{"compound": "BeZnS2", "space_group": "P-4m2", "system": "+3% biaxial strain in the (001) plane, other dimensions held", "method": "hybrid DFT (HSE06)", "theoretical E_g [eV]": 4.21}
{"compound": "Hg₄Sn₂₃", "space_group": "I4̄3m", "method": "hybrid DFT (HSE06)", "theoretical E_g [eV]": 1.13}